We ran r2SCAN meta-GGA on GdBeGa [P6$_3$/mmc] and found that its formation energy is -0.43 eV atom⁻¹.

We ran r²SCAN+rVV10 on Cs2TlInCl6 [Fm-3m] and found that its formation energy is -1.82 eV atom⁻¹.

When BiHfSbO$_6$ [P312] is calculated with HSE06 hybrid DFT, the formation energy is -2.04 eV atom⁻¹.

When Tl2SbF5 [Cm] is calculated with PBE0, the formation energy is -2.12 eV atom⁻¹.